At the derived from AMSET without the carriers' screening of phonons (r²SCAN's bands fitted to HSE06's, with spin-orbit coupling), and from the phonons' Boltzmann equation (r²SCAN+rVV10) level, tetragonal Ga4GeSb2S (space group I-42m) shows a peak figure of merit with holes at 600 K for the lattice scaled from 300 K of 0.373.
At the HSE06 level, monoclinic Na2HoYSe4 (space group P2/m) (remark: 4f levels left out) shows a theoretical band gap of 2.6 eV.
According to r²SCAN+rVV10, orthorhombic Cs2Zn3Se4 (space group Ibam) has an energy above hull of 0.0 meV/atom, a cohesive energy of 3.04 eV/atom and a density of 5.12 g/cm³.
At the r2SCAN level, monoclinic MgIn (space group C2/m) shows a formation energy of -0.1 eV/atom.
At the r²SCAN+rVV10 level, monoclinic C11H11ClN4O2 (space group Cc) shows a hole mass (along b) of 1.1 m_e and a hole mass (at 6° from a) of 39 m_e.
According to r2SCAN, the orthorhombic HfZr3Ga2(001) surface (space group Fmm2) (top layer Hf, then 2 Ga) has a work function of 3.5 eV.
Experimentally, Sc2Se3 (Fddd) has a band gap of 2.13 eV. At the HSE06 level, Sc2Se3 (space group Fddd) shows a theoretical least direct gap of 1.47 eV.
At the r²SCAN+rVV10 level, C12H6KN4O2S (space group P21/m) shows a gap slope with pressure of -122 meV/GPa, a theoretical gap slope with log volume of 1.80 eV, a theoretical least direct gap slope with log volume of 0.55 eV, a log moment slope with log volume of 0.03 and a hydrostatic bulk modulus of 14.8 GPa.